* columbite titanium(IV) oxide, lithium interstitial, in the growth that favours it most: r2SCAN with HSE06 band edges (remark: further charges may be stable) formation energy with the Fermi level at midgap -0.78 eV
* MgBeCd2Te4 in P3m1: PBEsol (remark: doubtful) static ε_r 10.0
* CaLaBiFeO6 in Pc, at 300 K: r2SCAN+U phonon frequency at 50% of cumulative κ_lat (grain size 100 nm) 52 1/cm, phonon frequency at 90% of cumulative κ_lat (grain size 100 nm) 312 1/cm
* Ag7Te3Se in Cm: r2SCAN+rVV10 ⟨q_Bader⟩(Ag) 0.20 e, ⟨q_Bader⟩(Te) -0.27 e, ⟨q_Bader⟩(Se) -0.60 e
* La4Co2In5 in P2/m: r²SCAN cobalt electric field gradient (V_zz) 4.11 ×10²¹ V/m², EFG asymmetry (Co) 0.71, Co NQCC (absolute value) 41.7 MHz, highest Co NQR frequency 8.46 MHz
* Cs2NiFe(CN)6 in Fm-3m: r²SCAN atomic volume 16.6 A^3/atom
* Na2MoBr6 in R-3, -1.5% uniaxial strain along [11-20]: HSE06 (remark: doubtful) computed VBM–CBM gap 1.12 eV
* ordered Mg0.5Cd0.5Te in I-42d, tellurium monovacancy: DD-RSH-CAM (remark: further charges may be stable) (0/2+) charge transition level above the VBM 1.55 eV, (0/2+) charge transition level below the CBM 1.44 eV, (2-/0) charge transition level above the VBM 2.56 eV, (2-/0) charge transition level below the CBM 0.43 eV